LDA run on BeCd3STe3 in R3m, no. 160 finished: average electron effective mass = 0.10 m_0
r2SCAN+rVV10 run on cubic GaN (110) with a hexagonal C (0001) overlayer finished: shortest interatomic distance across the interface = 3.11 Å, interfacial dipole energy = -0.45 eV